r2SCAN gives D022 tantalum trialuminide (No. 139) a unit-cell volume (Z = 2) of 125.1 Å³ and a volume per atom of 15.64 Å³. r2SCAN gives monoclinic Ni1 O4 V1 (No. 12) a volume of the unit cell of 262.6 Å³, a number of atoms in the cell of 24 and a volume per atom of 10.94 Å³. HSE06 predicts that rhombohedral B1 In4 P1 Sb4 (No. 160) has a cell volume (hexagonal axes, Z = 3) of 912.8 Å³. r²SCAN+rVV10 predicts that hexagonal As1 Cs1 Nb2 S2 (No. 187) has a unit cell volume (Z = 1) of 123.5 Å³. r2SCAN predicts that orthorhombic Al1 Ba2 F9 Zn1 (No. 62) has a cell volume of 722.8 Å³ and a number of atoms in the cell of 52. rev-vdW-DF2 gives hexagonal C2 Ge1 Si1 (No. 187) a unit cell volume of 60.24 Å³, a number of formula units Z of 1 and a volume per atom of 15.06 Å³. r²SCAN-L gives orthorhombic Cu4 Ge1 S4 Si1 Te4 Zn2 (No. 38) a unit cell volume of 719.4 Å³ and a number of formula units Z of 2. PBEsol predicts that rhombohedral Al5 As2 Ga2 Sb5 (No. 160) has a unit cell volume (hexagonal axes, Z = 3) of 1140 Å³. r2SCAN predicts that YSc3Rh4Te4 (P-43m) has a conventional cell volume of 255.0 Å³, a number of formula units Z of 1 and a volume per atom of 21.25 Å³. r2SCAN predicts that trigonal Al1 Li3 Se3 (No. 156) has a cell volume V (28 atoms) of 600.0 Å³. HSE06 gives SrRh2S6 (P-31m) a unit cell volume (Z = 1) of 177.5 Å³. PET-OMAD-S (machine-learned potential) predicts that tetragonal germanium diselenide (GeSe2) (No. 136) has a cell volume V (Z = 2) of 139.8 Å³. PBEsol gives orthorhombic B2 Fe1 W1 (No. 62) a volume of the unit cell (16 atoms) of 145.4 Å³. r2SCAN predicts that tetragonal B1 Mn1 Y1 (No. 129) has a volume of the conventional unit cell (Z = 2) of 100.6 Å³ and a volume per atom of 16.76 Å³. PBEsol predicts that tetragonal Co1 Sc4 (No. 87) has a unit cell volume (10 atoms) of 200.4 Å³. PET-OMAD-S (machine-learned potential) predicts that YAl (Pm-3m) has a unit cell volume (Z = 1) of 45.24 Å³ and a volume per atom of 22.62 Å³. r2SCAN gives γ-tin nitride a unit cell volume of 738.1 Å³, a number of atoms in the cell of 56 and a volume per atom of 13.18 Å³. r2SCAN gives MgB2C2 (Pnnm) a unit-cell volume of 91.72 Å³ and a number of atoms in the cell of 10. Tersoff (force field) gives monoclinic silicon carbide (SiC) (No. 8) (remark: doubtful: it relaxed to a cell whose proportions differ from the given one's by over 8%) a volume of the conventional unit cell (Z = 8) of 180.4 Å³ and a volume per atom of 11.28 Å³. r2SCAN predicts that orthorhombic yttrium(III) telluride (Y2Te3) (No. 70) has a unit-cell volume of 2833 Å³ and a number of atoms in the cell of 80. optB88-vdW predicts that cubic Au1 Li2 Sn1 (No. 216) has a volume of the unit cell of 284.2 Å³ and a number of atoms in the cell of 16. revTPSS predicts that tetragonal Al1 In1 Sb2 (No. 115) has a unit cell volume of 257.2 Å³ and a number of formula units Z of 2. r2SCAN predicts that orthorhombic Cs1 Cu1 F6 Rh1 (No. 74) has a unit cell volume of 565.6 Å³ and a number of atoms in the cell of 36. MACE-MPA-0 (machine-learned potential) predicts that CsInCuSe2 (Cmme) (remark: doubtful: it relaxed to a cell whose proportions differ from the given one's by over 8%) has a unit cell volume of 668.4 Å³ and a number of formula units Z of 4.